| crystal | space group | functional | k_film(532 nm) | n_film(532 nm) |
|---|---|---|---|---|
| LiGe2N3 | #36 | r2SCAN with the gap of HSE06, with independent particles | 0.00 | 2.18 |